{"formula": "Mg2AgAlSe4 (magnesium silver aluminum selenide)", "sg": "I-42m", "xc": "BEEF-vdW", "enthalpy of formation [eV/atom]": -0.96}
{"formula": "Sb4Se3S3", "sg": "Pmc2_1", "xc": "HSE06 with spin–orbit coupling", "thermoelectric power of the undoped crystal parallel to the a axis at 900 K [μV/K]": -626, "intrinsic b-axis thermopower at 900 K [μV/K]": -60, "thermopower S (undoped, c direction, 900 K) [μV/K]": 29}